HSE06 run on Cl₈Sn₂U (C2/m) finished: calculated direct gap E_g^dir = 2.93 eV
r2SCAN+rVV10 run on bcc W(110) on top of Ni₂Ge(100), coincidence cell 3 finished: interfacial work of separation = 4.21 J/m², minimum interfacial distance = 2.35 Å, CPD = 0.0349 eV